Computed values

According to PBE, HfSbNS in P21/m has a density ρ of 6.94 g/cc, a ΔE vs. competing phases of 114 meV per atom and a cohesive energy per atom of 5.37 eV per atom.
At the r2SCAN+U level, K4Cr3Br7F6 in P-6 shows a density ρ of 3.47 g/cc and a ΔE vs. competing phases of 43 meV per atom.
At the r2SCAN level, KBe2AlF8 in C2/m shows a density ρ of 2.54 g/cc, a ΔE vs. competing phases of 5 meV per atom and a cohesive energy per atom of 5.16 eV per atom.
At the r2SCAN+D4 level, CuGeI3 in P3m1 shows a density ρ of 5.28 g/cc and a ΔE vs. competing phases of 36 meV per atom.
According to PBE, Na4TaO4Cl in C2/m has a density ρ of 4.06 g/cc, a ΔE vs. competing phases of 60 meV per atom and a cohesive energy per atom of 4.72 eV per atom.
According to r2SCAN+rVV10, Bi2PdO4 in I4mm has a density ρ of 8.93 g/cc and a cohesive energy per atom of 3.93 eV per atom. Experiment gives Bi2PdO4 (tetragonal, Bi2CuO4 type, P4/ncc) a density of 8.937 g/cm³ (X-ray density, X-ray diffraction).
At the r2SCAN level, BaMg2F6 in P63/mcm shows a density ρ of 3.72 g/cc, a ΔE vs. competing phases of 21 meV per atom and a cohesive energy per atom of 5.13 eV per atom.
At the r2SCAN+rVV10 level, tin(II) chloride in P-3m1 (spin-restricted) shows a density ρ of 3.55 g/cc and a cohesive energy per atom of 3.15 eV per atom. In experiments on SnCl2 (Pnma), the cohesive energy is 870.6 kJ/mol, or 3.008 eV per atom (standard enthalpy of atomisation at 298 K). In experiments on SnCl2 (phase not stated), the density is 3.95 g/cm³ (orthorhombic).